Task: estimate the r²SCAN+rVV10 result for the (001) face of In4As3S (I-42m, tetragonal).
Answer: γ_surf 0.6 J m⁻²

Task: estimate the r²SCAN result for the (01-18) face of SrCa2Zn4ON4 (R3m, rhombohedral).
Answer: γ_surf 0.8 J m⁻²

Task: estimate the r²SCAN result for the (001) face of Ge(SO3)2 (P21/c, monoclinic) (half a plane of O termination above S, O, O, Ge, O, O, S and 2 O).
Answer: γ_surf 0.7 J m⁻²

Task: estimate the r²SCAN result for the (10-11) face of Ni4Al3Si (R3, rhombohedral) (spin polarisation off).
Answer: γ_surf 1.9 J m⁻²

Q: What does HSE06 give for the (010) face of NiCu5 (Amm2, orthorhombic) (d_slab = 5.0 Å) (remark: doubtful: it includes the strain energy of another functional's geometry)?
A: The γ_surf is 1.6 J m⁻².

Q: What does r²SCAN give for the (010) face of HgIn4Te3 (P2/c, monoclinic)?
A: The γ_surf is 0.2 J m⁻².

Q: What does r²SCAN give for the (103) face of Ba2SmCu3O6 (P4/mmm, tetragonal) (O termination above O and O)?
A: The γ_surf is 0.9 J m⁻².

Q: What does r²SCAN give for the (001) face of RaRhAl4 (P4/nbm, tetragonal)?
A: The γ_surf is 0.5 J m⁻².